Simulation summary

- NdTe2 (P4/nmm): HSEsol E_f -1.49 eV per atom
- Ag3ZnIn (P213): DFT-r2SCAN intermediate principal plasma energy normalized to the largest 1, flat-surface absorptance averaged over the solar spectrum 25 %, light transmittance τ_v of a layer of thickness 10 nm under daylight illumination 16 %, −ε′/ε″ (633 nm) 0.78, reflectance (633 nm) 76 %, reflectance contrast between polarisations at 633 nm 0 points
- RbLi2Be2H7 (Pnma): DFT-r2SCAN mean atoms-in-molecules (AIM) charge on Rb 0.84 e, mean atoms-in-molecules (AIM) charge on Li 0.88 e, mean atoms-in-molecules (AIM) charge on Be 1.63 e, mean atoms-in-molecules (AIM) charge on H -0.84 e
- Ca3Ga2As4 (#58): HSE06+SOC Seebeck coefficient S (undoped, DOS scattering, 600 K) -394 uV/K, Seebeck coefficient S (undoped, DOS scattering, 900 K) -210 uV/K
- Ca2PtSnO6 (#14), Pt_Ca, in the growth regime where the defect forms most readily: r2SCAN with HSE06 band edges (remark: further charges may be stable) formation energy ΔE_f with the Fermi level at the center of the bandgap 2.59 eV
- MgIr3Ga2 (#123): DFT-r2SCAN compression modulus 209 GPa
- VReSi4(10-2) surface (#11): DFT-r2SCAN work function 4.53 eV
- Yb8Si11 (#44): DFT-r2SCAN average volume per atom 20.4 A^3/atom
- KHgI (#129): DFT-HSE06 calculated band-gap energy 1.01 eV
- Li2TiOsO6 (R3), 189Os Mössbauer spectrum: DFT-r2SCAN isomer shift δ at the Os site referred to the iridium-189 source -0.97 mm/s
- CsRbK2Sb2O5 (Cm): DFT-r2SCAN calculated E_g^dir 3.26 eV, calculated fundamental gap including spin–orbit effects 3.23 eV
- ZrNi2SiGe (#107), superlattice, 3/3 stacking: DFT-PBEsol E_f -0.77 eV per atom
- Y5NiS4 (#12): DFT-r2SCAN V_zz at the Ni nucleus 3.62 ×10²¹ V/m², η_Q(Ni) 0.94, unsigned quadrupole coupling constant (QCC) of Ni 14.2 MHz, highest Ni NQR frequency 8.07 MHz
- NaGdMgWO6 (P21): DFT-r2SCAN net spin moment 0.00 μB per atom
- In0.5625Al0.4375As/In0.1875Ga0.8125Sb heterostructure, strained to AlAs0.25Sb0.75 (110): HSE06+SOC CBM of In0.1875Ga0.8125Sb relative to In0.5625Al0.4375As 0.525 eV, VBM of In0.5625Al0.4375As relative to In0.1875Ga0.8125Sb -0.924 eV, calculated energy gap of In0.5625Al0.4375As 0.908 eV, calculated energy gap of In0.1875Ga0.8125Sb 0.509 eV
- karrooite (MgTi2O5) (Cmcm), (023) surface, ending in O over O and O: DFT-r2SCAN energy of filled surface states above the top of the valence band 0.43 eV, lowest empty surface level below the bottom of the conduction band 0.32 eV, direction-averaged surface stress (tensile positive) 1.9 N/m